Calculated properties

Crystal & Space group & Functional & Result \\
\hline
CsZnScTe₂Se & #63 & r²SCAN+rVV10 & electrons per atom (filled shells, Te 5s) 1.8; band centre from the valence band top (filled shells, Te 5s) -10.71 eV; electrons per atom (filled shells, Te 5p) 4.9; band centre from the valence band top (filled shells, Te 5p) -1.97 eV; electrons per atom (filled shells, Se 4p) 5.0; band centre from the valence band top (filled shells, Se 4p) -2.82 eV \\
Cu₂UO₂(PO₄)₂ & #12 & r²SCAN+U & electrons per atom (filled shells, Cu 3d) 9.2; band centre from the valence band top (filled shells, Cu 3d) -3.26 eV; electrons per atom (filled shells, U 6d) 1.7; band centre from the valence band top (filled shells, U 6d) -3.44 eV; electrons per atom (filled shells, U 5f) 2.6; band centre from the valence band top (filled shells, U 5f) -1.66 eV \\
Sr₂Au₃Ga₄Si₂ & #65 & r2SCAN meta-GGA & electrons per atom (filled shells, Au 5d) 9.5; band centre from the Fermi level (filled shells, Au 5d) -5.47 eV; electrons per atom (filled shells, Ga 4s) 1.3; band centre from the Fermi level (filled shells, Ga 4s) -6.24 eV; electrons per atom (filled shells, Ga 4p) 2.2; band centre from the Fermi level (filled shells, Ga 4p) -3.59 eV \\
Y2ZrIr3 & P-3m1 & r2SCAN meta-GGA & electrons per atom (filled shells, Y 4d) 2.1; band centre from the Fermi level (filled shells, Y 4d) -3.22 eV; electrons per atom (filled shells, Zr 4d) 2.8; band centre from the Fermi level (filled shells, Zr 4d) -3.20 eV; electrons per atom (filled shells, Ir 5d) 8.1; band centre from the Fermi level (filled shells, Ir 5d) -2.91 eV \\